| formula | space group | method | diffusion barrier of interstitial copper along the most favourable path [eV] |
|---|---|---|---|
| X2-Y₂SiO₅ | C2/c | r2SCAN (on a learned potential's structures, which DFT didn't relax again where its forces were small, with any size correction from that potential's own relaxations) | 0.96 |